Computed values

rhombohedral Pa<sub>2</sub>Th<sub>3</sub>Sr<sub>2</sub>O<sub>13</sub> (space group No. 160) / DFT-r2SCAN / volume: 15 Å^3/atom
alpha-quartz-type BAsO<sub>4</sub> / DFT-PBEsol / density: 3.98 g/cm^3; vs measured: density = 4.004 g/cm³ (high-pressure trigonal, quartz type, calculated from X-ray cell)
HfZr3N4 (space group P4/mmm) / DFT-PBEsol / density: 9.018 g/cm^3 / mean nearest-neighbor separation: 2.253 Å / lattice parameter a: 3.212 Å / unit cell dimension c: 9.071 Å / average nearest-neighbor distance at the 6-coordinate Zr site: 2.273 Å
cubic Y<sub>2</sub>Pb<sub>2</sub>O<sub>7</sub> (space group No. 227) / DD-r2SCANH with spin-orbit coupling / energy by which the lowest direct gap exceeds the band gap with the DD-r2SCANH functional: 0.00 eV
K2ZnTe2 (potassium zinc telluride) (space group #72) / r2SCAN+rVV10 (remark: without LO-TO splitting) / highest-frequency Γ mode without LO–TO splitting: 190 cm^-1
rhombohedral LiTaB<sub>2</sub>O<sub>6</sub> (space group No. 148) / DFT-HSE06 / computed direct gap E<sub>g</sub>^dir: 5.85 eV / density: 5.07 g/cm^3 / formation energy with respect to competing phases: 70 meV atom⁻¹
MgZrTa2O8 (space group C2/c) / DFT-r2SCAN / formation energy from the elements: -3.3 eV/atom
trigonal SnO<sub>2</sub> (space group No. 164), 2D form, 3 layers thick / SevenNet-l3i5+D3(BJ) (machine-learned potential) / cleavage energy E<sub>cl</sub>: 0.3 J/m2
Th2ScGa6 (space group P6/mmm) / DFT-r2SCAN / density: 8.06 g/cm^3 / formation energy with respect to competing phases: 49 meV atom⁻¹ / E<sub>coh</sub>: 4.31 eV/atom / total DOS at the Fermi energy: 0.31 per eV per atom
monoclinic Nb<sub>2</sub>TaAsO<sub>10</sub> (space group No. 6) / vdW-DF-C09 / formation energy from the elements: -2.3 eV/atom
tetragonal Zn<sub>2</sub>Ir (space group No. 123) / DFT-r2SCAN / density: 10.69 g/cm^3 / E<sub>coh</sub>: 3.62 eV/atom / total DOS at the Fermi energy: 0.31 per eV per atom
Sc2Ir (space group Fd-3m) / DFT-r2SCAN / formation energy from the elements: -0.8 eV/atom